Simulation summary

r2SCAN+rVV10 predicts that NbBS (P-3m1, #164) has a monolayer ionization potential of 5.81 eV, a vacuum potential step across an isolated monolayer of 0.00 eV, a calculated ΔE_g (free-standing 1L − bulk) of 0.00 eV, a net sheet magnetisation of a free-standing layer of 0 μB per nm² and an exfoliation energy of 24.0 meV/Å².